{"formula": "Na2CuSbS4", "sg": "Amm2", "xc": "vdW-DF2", "remark": "doubtful: it includes the strain energy of another functional's geometry", "formation energy [eV per atom]": -0.59}
{"formula": "Zn3Mo2O9", "sg": "P2_1/m, no. 11", "case": "Li_Zn center, Wyckoff position 2e (0.1, 0.25, 0.76), at the chemical potential limit most favorable to the defect", "xc": "r2SCAN with HSE06 band edges", "remark": "further charges may be stable", "E_form (EF at midgap) [eV]": 0.50}
{"formula": "MgInAlS4", "sg": "I-4", "xc": "r2SCAN", "11 component of the elastic stiffness tensor in Voigt notation [GPa]": 54.4, "12 component of the elastic stiffness tensor in Voigt notation [GPa]": 26.3, "13 component of the elastic stiffness tensor in Voigt notation [GPa]": 34.2, "33 component of the elastic stiffness tensor in Voigt notation [GPa]": 52.0, "44 component of the elastic stiffness tensor in Voigt notation [GPa]": 30.7, "66 component of the elastic stiffness tensor in Voigt notation [GPa]": 25.1}
{"formula": "Ba2OsBiO6", "sg": "R-3, no. 148", "xc": "WC", "remark": "not the ground state", "net magnetization [μB/atom]": 0.30}
{"formula": "CuSbTe", "sg": "C2/m, no. 12", "xc": "r2SCAN+rVV10", "average volume of copper atoms by Bader partitioning [Å^3]": 15.5, "average volume of antimony atoms by Bader partitioning [Å^3]": 31.6, "average volume of tellurium atoms by Bader partitioning [Å^3]": 36.6}
{"formula": "Sn2TiGe3Se12", "sg": "P1, no. 1", "case": "at the lattice parameters of Sn2SiGe3Se12", "xc": "HSE06", "calculated energy band gap [eV]": 1.78}
{"formula": "Ge3Si3As", "sg": "Pnma, no. 62", "xc": "r2SCAN", "density [g/cm3]": 4.09, "E_compound − E_competing phases [meV atom⁻¹]": 147, "atomisation energy per atom [eV per atom]": 3.96, "DOS(EF) [per eV per atom]": 0.34}
{"formula": "Fe(SeO3)F", "sg": "P2_1/c, no. 14", "xc": "r2SCAN+U", "average on-site harmonic force constant for iron [N/m]": 268, "average on-site harmonic force constant for selenium [N/m]": 509, "average on-site harmonic force constant for oxygen [N/m]": 234, "average on-site harmonic force constant for fluorine [N/m]": 119}
{"formula": "AgNbS3", "sg": "P-1, no. 2", "xc": "r2SCAN+rVV10", "calculated energy band gap [eV]": 0.22}
{"formula": "Nb4AlC2S", "sg": "P-6m2", "xc": "r2SCAN", "σ_abs/V for a small spherical nanoparticle in water at λ = 400–700 nm [μm²/μm³]": 15, "σ_abs/V for a small spherical nanoparticle in water at λ = 700–1350 nm [μm²/μm³]": 5.2}
{"formula": "CdSbSe2Cl", "sg": "C2/m", "xc": "r2SCAN", "r2SCAN gap without SOC [eV]": 1.49}
{"formula": "RhCuGe", "sg": "P4/nmm, no. 129", "xc": "HSE06", "calculated energy band gap [eV]": 0.00}